Computed values

compound	space group	method	result
Li3Y2ScS3Te3	P31m	r2SCAN	unit cell volume 308.9 Å³; number of formula units Z 1; volume per atom 25.75 Å³
Y8As3PS4	R-3m	r2SCAN	unit cell volume (hexagonal axes, 48 atoms) 1091 Å³; volume per atom 22.73 Å³